DFT results

At the r²SCAN with HSE06 band edges level, interstitial Mg in MgCd7O8 [P3m1] (in the growth that favours it most) (remark: further charges may be stable) shows a formation energy with the Fermi level at midgap of -0.89 eV.